Crystal; Symmetry; System; Method; Result
Sn2O3; R-3; -; r²SCAN and r²SCAN+rVV10; ωLO,max 659 1/cm
monoclinic Mn1 O1 S4 Zn4; Cm; at 600 K; DFT-r2SCAN; "cubic force at classical thermal amplitudes (% of harmonic) 29; percentage of the inverse lifetime of heat-carrying phonons due to four-phonon collisions 22; off-diagonal contribution to lattice thermal conductivity in percent 6"